Computed values

Q: What does r2SCAN+rVV10 give for V3Fe2 (space group C2/m)?
A: The unit cell volume is 116.9 Å³, the number of formula units Z is 2 and the volume per atom is 11.69 Å³.

Task: estimate the r2SCAN result for Ca$_{2}$MgNi$_{7}$B$_{2}$ (space group R3m, #160).
Answer: unit cell volume (hexagonal axes) 448.9 Å³ and number of atoms in the cell 36

Q: What does PBEsol give for FrAuS (space group Cmcm, #63)?
A: The unit cell volume is 454.2 Å³ and the number of atoms in the cell is 12.

Q: What does PET-OMat-S (machine-learned potential) give for TaNb3AsBi3 (space group Pmm2)?
A: The unit cell volume is 176.5 Å³, the number of atoms in the cell is 8 and the volume per atom is 22.07 Å³.

Q: What does HSE06 give for Hf3Ni6Zn2Ga (space group Immm)?
A: The unit cell volume (Z = 2) is 330.5 Å³.

Q: What does PET-OMat-S (machine-learned potential) give for C$_{4}$H$_{7}$BrINTe$_{2}$ (space group Cc, #9)?
A: The unit cell volume is 1178 Å³, the number of atoms in the cell is 64 and the volume per atom is 18.40 Å³.

Q: What does HSE06 give for wolframite-type nickel molybdate?
A: The unit cell volume (Z = 2) is 127.2 Å³.

Task: estimate the PBEsol result for LuSc$_{3}$Hf$_{2}$C$_{4}$ (space group C2, #5).
Answer: unit cell volume (Z = 2) 305.4 Å³ and volume per atom 15.27 Å³

Q: What does vdW-DF-cx give for Pb$_{2}$IrO$_{3}$ (space group Immm, #71)?
A: The unit cell volume is 185.5 Å³ and the number of atoms in the cell is 12.

Q: What does r2SCAN give for Ba7CuAl17Se32 (space group P1)?
A: The unit cell volume (Z = 1) is 1630 Å³.

Q: What does r2SCAN give for TaZn2 (space group Fd-3m)?
A: The unit cell volume is 349.2 Å³, the number of formula units Z is 8 and the volume per atom is 14.55 Å³.

Task: estimate the r2SCAN result for K$_{7}$AgSc$_{8}$Cl$_{16}$F$_{16}$ (space group Fmm2, #42).
Answer: unit cell volume 4245 Å³ and number of atoms in the cell 192